{"compound": "Pd5As2Se8", "space_group": "C2/c, no. 15", "system": "temperature: 600, bands: hse06, doping: 19", "method": "Boltzmann transport with scattering in proportion to the density of states (r2SCAN's bands fitted to HSE06's, with spin-orbit coupling)", "Seebeck coefficient at 600 K and an electron concentration of 10¹⁹ cm⁻³ (scattering rate proportional to the DOS) [μV/K]": -389, "Seebeck coefficient at 600 K and a hole concentration of 10¹⁹ cm⁻³ (scattering rate proportional to the DOS) [μV/K]": 486}